Calculated properties

formula	symmetry	method	result
monoclinic Ga4YLaCa2Si4	C2/m	HSE06 hybrid DFT	unit-cell volume (24 atoms) 518.6 Å³
tetragonal Ni3Co4Fe	P-4m2	MACE-MPA-0 (machine-learned potential)	conventional cell volume 88.67 Å³; number of formula units Z 1; volume per atom 11.08 Å³
tetragonal ZnRh2TiLa	I-4m2	SevenNet-l3i5 (machine-learned potential)	volume of the conventional unit cell 192.0 Å³; number of atoms in the cell 10
orthorhombic Sn3GeO8	Immm	DFT (PBEsol)	cell volume 275.7 Å³; number of formula units Z 2; volume per atom 11.49 Å³
tetragonal Sm4NdN5	I4	r2SCAN meta-GGA	unit cell volume 326.6 Å³; number of atoms in the cell 20
In3Al2N3Sb2	Imm2	DFT (PBEsol)	cell volume V 389.0 Å³; number of atoms in the cell 20
triclinic SnGe2O5	P-1	r2SCAN meta-GGA	unit cell volume (Z = 2) 187.7 Å³
tetragonal Be4ZnSe2Te3	I-4m2	r2SCAN+rVV10+SOC	unit cell volume 425.4 Å³; number of formula units Z 2
monoclinic ReBe3ZnN5	Cc	r2SCAN+rVV10	conventional cell volume (Z = 4) 369.6 Å³; volume per atom 9.240 Å³
rhombohedral Ni3RuSrO8	R-3m	SevenNet-0 (machine-learned potential)	unit cell volume (hexagonal axes, Z = 3) 524.6 Å³; volume per atom 13.45 Å³
CsCuO2	Cmcm	r2SCAN meta-GGA	volume of the unit cell (Z = 4) 350.8 Å³
Ti2Co3Cu3	Fmmm	HSE06 hybrid DFT	conventional cell volume (32 atoms) 374.4 Å³
cubic BiSI	F-43m	r2SCAN meta-GGA	cell volume (Z = 16) 1832 Å³; volume per atom 38.16 Å³
hexagonal TlSc2PAs2	P-6m2	DFT (PBEsol)	conventional cell volume (Z = 1) 160.0 Å³
tetragonal Ca2SbTaO6	I4/m	SevenNet-0 (machine-learned potential)	cell volume V (20 atoms) 280.3 Å³
orthorhombic Nb2Ti	Cmcm	r2SCAN+SOC	conventional cell volume (12 atoms) 211.8 Å³; volume per atom 17.65 Å³